Calculated properties

* ZnRhSi2 [P4/nmm]: PBEsol unit cell volume 114.8 Å³, number of atoms in the cell 8
* In2Al5N4As3 [R3m]: MACE-MPA-0 (machine-learned potential) (remark: doubtful: it relaxed to a cell whose proportions differ from the given one's by over 8%) unit cell volume (hexagonal axes, Z = 3) 771.4 Å³
* Ba4SnSiS8 [Pm]: PET-OMat-S (machine-learned potential) conventional cell volume (14 atoms) 414.3 Å³
* ZrNiGa [P-62m]: PBEsol unit-cell volume 137.2 Å³, number of atoms in the cell 9
* AlBNSb [P-6m2]: LDA volume of the unit cell (Z = 1) 69.82 Å³
* ordered Ta0.5Nb0.5P [Pc]: r2SCAN cell volume 126.7 Å³, number of atoms in the cell 8
* MnCoGe2 [P6/mmm]: MACE-MPA-0 (machine-learned potential) unit cell volume (Z = 3) 172.6 Å³, volume per atom 14.38 Å³
* CeAsO4 [P21/c]: r2SCAN+U volume of the unit cell 327.4 Å³, number of formula units Z 4
* TaSi [Cmcm]: r2SCAN volume of the unit cell (Z = 4) 121.0 Å³
* BaB2MnO6 [R-3c]: PBE+U cell volume V (hexagonal axes, 60 atoms) 730.2 Å³
* MgPbZrHfO6 [I-4]: MACE-MPA-0+D3(BJ) (machine-learned potential) conventional cell volume 259.4 Å³, number of atoms in the cell 20
* Ta2V2W3 [R-3m]: LDA conventional cell volume (hexagonal axes) 316.7 Å³, number of atoms in the cell 21